DFT results

| crystal | space group | system | functional | Sn isomer shift relative to CaSnO3 or SnO2 [mm/s] | quadrupole splitting ΔEQ of Sn [mm/s] | electric field gradient Vzz at Sn [×10²¹ V/m²] | asymmetry parameter η of the Sn EFG tensor |
|---|---|---|---|---|---|---|---|
| K2SnP2 | Ibam, No. 72 | 119Sn Mössbauer spectrum | r²SCAN+rVV10 | 1.56 | 0.14 | -1.59 | 0.46 |
| La6Au5Sn | Cmmm | 119Sn Mössbauer spectrum | DFT (r2SCAN) | 2.04 | 0.33 | -3.90 | 0.37 |
| K5SnAs3 | P21/c, No. 14 | 119Sn Mössbauer spectrum | r²SCAN+rVV10 | 1.72 | 0.61 | -6.63 | 0.81 |
| CaIn2SnBi2 | Pmc21 | 119Sn Mössbauer spectrum | r²SCAN+rVV10 | 2.43 | 0.89 | -10.6 | 0.23 |